{"formula": "AuCl3", "sg": "No. 14", "xc": "HSE06+D3", "volume of the unit cell [Å³]": 456.5, "number of atoms in the cell": 16}
{"formula": "Be5Hf", "sg": "P6/mmm", "xc": "PBEsol+SOC", "volume of the unit cell [Å³]": 59.94, "number of formula units Z": 1}
{"formula": "In4Si", "sg": "No. 215", "xc": "r2SCAN", "volume of the unit cell [Å³]": 136.6, "number of atoms in the cell": 5}
{"formula": "Cs2CaCl4", "sg": "I4/mmm", "xc": "PBE", "volume of the unit cell (Z = 2) [Å³]": 517.2}
{"formula": "B2NP", "sg": "No. 156", "xc": "PBEsol", "volume of the unit cell [Å³]": 34.77, "number of atoms in the cell": 4}
{"formula": "ordered Cd0.5Zn0.5S0.75Se0.25", "sg": "No. 160", "xc": "SevenNet-0+D3(BJ) (machine-learned potential)", "volume of the unit cell (hexagonal axes) [Å³]": 1103, "number of atoms in the cell": 48}
{"formula": "Cs2VO3F", "sg": "Pnma", "xc": "PBE+U", "volume of the unit cell [Å³]": 664.2, "number of atoms in the cell": 28}
{"formula": "ZnZrO3", "sg": "No. 62", "xc": "SevenNet-0 (machine-learned potential)", "volume of the unit cell [Å³]": 237.5, "number of formula units Z": 4, "volume per atom [Å³]": 11.87}
{"formula": "ordered Cd0.5Hg0.25Zn0.25S", "sg": "No. 121", "xc": "HSE06", "volume of the unit cell [Å³]": 386.1, "number of atoms in the cell": 16}
{"formula": "HfWPd2Si2", "sg": "No. 31", "xc": "HSE12", "volume of the unit cell (12 atoms) [Å³]": 179.6}
{"formula": "Cs2KOsO6", "sg": "No. 42", "xc": "HSE06", "volume of the unit cell [Å³]": 762.8, "number of formula units Z": 4, "volume per atom [Å³]": 19.07}
{"formula": "HfSe", "sg": "No. 187", "xc": "r²SCAN+rVV10", "volume of the unit cell [Å³]": 38.26, "number of atoms in the cell": 2}
{"formula": "CsCl-type LaZn", "sg": "No. 221", "xc": "PET-MAD-S 1.6 (machine-learned potential)", "volume of the unit cell [Å³]": 52.45, "number of atoms in the cell": 2, "volume per atom [Å³]": 26.23}
{"formula": "Zn3SeTe2", "sg": "No. 156", "xc": "PBE+D3(BJ)", "volume of the unit cell [Å³]": 320.0, "number of atoms in the cell": 12}
{"formula": "CeFe2Si2", "sg": "No. 139", "xc": "r2SCAN", "volume of the unit cell [Å³]": 164.5, "number of atoms in the cell": 10, "volume per atom [Å³]": 16.45}
{"formula": "Ag2Cr2SnS6", "sg": "No. 12", "xc": "r2SCAN", "volume of the unit cell (Z = 2) [Å³]": 491.9}
{"formula": "AuIn3As2Te2", "sg": "P-4m2", "xc": "LDA", "volume of the unit cell [Å³]": 241.2, "number of atoms in the cell": 8}
{"formula": "LiNdGe2", "sg": "No. 62", "xc": "r2SCAN", "volume of the unit cell (16 atoms) [Å³]": 330.6}
{"formula": "Li2CoO2", "sg": "No. 164", "xc": "r2SCAN", "volume of the unit cell [Å³]": 42.35, "number of formula units Z": 1}
{"formula": "CaPaNi2P2", "sg": "No. 164", "xc": "r2SCAN", "volume of the unit cell [Å³]": 103.4, "number of atoms in the cell": 6}
{"formula": "B2 PtAl", "sg": "No. 221", "xc": "r2SCAN", "volume of the unit cell [Å³]": 28.81, "number of formula units Z": 1}
{"formula": "Mg3SSe2", "sg": "No. 164", "xc": "r2SCAN", "volume of the unit cell [Å³]": 116.4, "number of formula units Z": 1}
{"formula": "CaTbCuSe2S", "sg": "No. 63", "xc": "r2SCAN", "volume of the unit cell [Å³]": 532.1, "number of atoms in the cell": 24}
{"formula": "L10 FePt", "xc": "PET-OMat-S (machine-learned potential)", "volume of the unit cell [Å³]": 27.97, "number of atoms in the cell": 2}
{"formula": "Be15Cr2O18", "sg": "No. 162", "xc": "r²SCAN+U", "volume of the unit cell (70 atoms) [Å³]": 514.5}
{"formula": "CoGeS4", "sg": "No. 1", "xc": "r²SCAN+rVV10", "volume of the unit cell [Å³]": 1446, "number of atoms in the cell": 78}
{"formula": "Nb7Pt6", "sg": "No. 166", "xc": "SevenNet-0 (machine-learned potential)", "volume of the unit cell (hexagonal axes) [Å³]": 669.5, "number of atoms in the cell": 39}
{"formula": "ZrIrPtNi", "sg": "No. 47", "xc": "rMS-RPBEl", "volume of the unit cell (Z = 1) [Å³]": 59.41, "volume per atom [Å³]": 14.85}
{"formula": "HfPd5", "sg": "No. 65", "xc": "r2SCAN", "volume of the unit cell (Z = 2) [Å³]": 186.7, "volume per atom [Å³]": 15.56}
{"formula": "MoP2", "sg": "No. 36", "xc": "BEEF-vdW", "volume of the unit cell (Z = 4) [Å³]": 178.0}
{"formula": "TmGd2Pd4Ge4", "sg": "No. 71", "xc": "PBE+U", "volume of the unit cell (Z = 2) [Å³]": 421.7, "volume per atom [Å³]": 19.17}
{"formula": "Cu3CoPtNi", "sg": "No. 99", "xc": "SevenNet-l3i5 (machine-learned potential)", "volume of the unit cell (Z = 1) [Å³]": 73.61}